crystal; space group; case; method; remark; result
CdZnTeSe; R3m; holes; HSE06 + SOC; -; "maximum S²σ/τ at 300 K 4.7 ×10¹⁰ W/(m K² s); maximum S²σ/τ at 600 K 15 ×10¹⁰ W/(m K² s); maximum S²σ/τ at 900 K 26 ×10¹⁰ W/(m K² s)"
LaAu8Bi3; #160; -; DFT-r2SCAN; -; D(E_F) 0.23 per eV per atom
Sr7CuPd8F48; P1; -; DFT-HSE06; -; calculated minimum vertical gap between the valence and conduction bands 3.41 eV
BiAu3O6; #12; -; DFT-r2SCAN; -; "modulus of rigidity 33.4 GPa; E 90.6 GPa; Poisson's coefficient ν 0.36; ρ 10.2 g/cc; B 95.9 GPa; A_U 3.9"
ordered CdTe0.5Se0.5; #115; Sb_Te defect; the study of a defect (r2SCAN+rVV10, against HSE06's band edges, with one trapped carrier's self-interaction removed); -; ΔH_f of the defect at E_F = E_VBM + E_g/2 in its most favorable growth limit 0.94 eV
defect chalcopyrite ZnAl2Se4 (100) covered by orthorhombic perovskite NaMgF3 (010); -; -; r2SCAN+rVV10 with HSE06 band edges; -; "band offset VBM(film) − VBM(substrate) -1.97 eV; band offset CBM(film) − CBM(substrate) 4.41 eV"
4H-SiC; P63mc; Ga on Si's site next to a vacancy of Si; DFT-r2SCAN; "Ga_Si–v_Si(+1) can rearrange into a lower defect; Ga_Si–v_Si(0) can rearrange into a lower defect; Ga_Si–v_Si can rearrange into a lower defect; at or just beyond a band edge in HSE06"; charge-state transition level (+/0) referenced to the VBM -0.28 eV
La5Pt3Cu2Al15; #107; -; DFT-r2SCAN; -; ΔH_f -0.76 eV per atom
HfCrSn2; Pmmm; -; DFT-r2SCAN; -; "ρ 9.31 g/cc; energy above the convex hull of competing phases 172 meV/atom; crystal binding energy relative to isolated atoms 4.12 eV per atom; total DOS at the Fermi energy 0.36 per eV per atom"
CaPd2Ag4; I4/mmm; -; DFT-r2SCAN; -; "frequency of the lowest Γ-point optical mode (negative values denote imaginary frequencies) 61.86 cm⁻¹; basal-plane resistivity due to electron-phonon scattering at 300 K 6.384 μΩ·cm; c-axis resistivity due to electron-phonon scattering at 300 K 9.764 μΩ·cm; electron-phonon mass enhancement parameter λ 0.154; electron mean free path (EMFP) at 300 K 23.16 nm"
Pd2OF2; #141; -; DFT-HSE06; -; calculated electronic band gap 2.92 eV
Bi2MnRuO8; #65; evaluated at temperature T = 300 K; r2SCAN+U; "metallic, and in good metals electrons carry most of the heat; the lattice part leaves out scattering by electrons, so may be too high"; "a-axis lattice thermal conductivity of a single 100 nm grain 5.7 W/m-K; intragrain lattice thermal conductivity along b for a grain size of 100 nm 4.8 W/m-K; lattice thermal conductivity along the c axis within a single 100 nm grain 6.2 W/m-K"